Task: estimate the rMS-RPBEl result for orthorhombic Sc3Mo (space group Immm, No. 71).
Answer: cell volume (Z = 2) 170.5 Å³

Task: estimate the r2SCAN meta-GGA result for rhombohedral LiRuF6 (space group R-3, No. 148).
Answer: cell volume (hexagonal axes) 295.5 Å³, number of formula units Z 3 and volume per atom 12.31 Å³

Task: estimate the r2SCAN+rVV10 result for trigonal CdSn5Te6 (space group P3m1, No. 156).
Answer: cell volume 396.1 Å³ and number of formula units Z 1

Task: estimate the optB86b-vdW result for tetragonal Ti2AgZn (space group P4/mmm, No. 123).
Answer: cell volume (Z = 1) 63.40 Å³

Q: What does r2SCAN+rVV10 give for hexagonal KBa3SrBi3 (space group P6322, No. 182)?
A: The cell volume (Z = 2) is 684.2 Å³ and the volume per atom is 42.76 Å³.

Q: What does DFT (PBEsol) give for fluorite-type lead fluoride?
A: The cell volume (12 atoms) is 204.6 Å³.

Q: What does r2SCAN+rVV10 give for Li3PaTe4 (space group P2/c)?
A: The cell volume (Z = 2) is 437.4 Å³.

Q: What does PET-MAD-S 1.6 (machine-learned potential) give for rhombohedral YOF (space group R-3m)?
A: The cell volume (hexagonal axes, 18 atoms) is 237.0 Å³.